Simulation summary

When Ba₂LaAg₅S₆ (C2/m) is calculated with hybrid DFT (HSE06), the calculated band gap is 2.25 eV.